Simulation summary

At the TASK level, NiAl in P3̄m1 (remark: doubtful: a missing or small moment may come from starting with too little spin, or none) shows a density of states within about 0.4 eV of the Fermi level of 0.986 states/eV per atom.